crystal; symmetry; theory; result
tetragonal ZnSb₂O₆; #136; r²SCAN; cell volume (18 atoms) 204.5 Å³
orthorhombic CoNd₂SmSi₂; #62; GGA-PBE; cell volume V (Z = 4) 564.7 Å³